{"formula": "AgHg2AsO4", "sg": "Pbam", "xc": "r2SCAN", "average Ag Bader charge [e]": 0.51, "average Hg Bader charge [e]": 0.70, "average As Bader charge [e]": 2.80, "average O Bader charge [e]": -1.18}
{"formula": "RbTlAgCl3", "sg": "P21/m", "xc": "r2SCAN+rVV10", "average Rb Bader charge [e]": 0.86, "average Tl Bader charge [e]": 0.73, "average Ag Bader charge [e]": 0.52, "average Cl Bader charge [e]": -0.70}
{"formula": "Nb2Mn", "sg": "I4/mmm", "xc": "r2SCAN", "average Nb Bader charge [e]": 0.37, "average Mn Bader charge [e]": -0.74}
{"formula": "SrScB12", "sg": "P4/mmm", "xc": "r2SCAN", "average Sr Bader charge [e]": 1.52, "average Sc Bader charge [e]": 1.79, "average B Bader charge [e]": -0.28}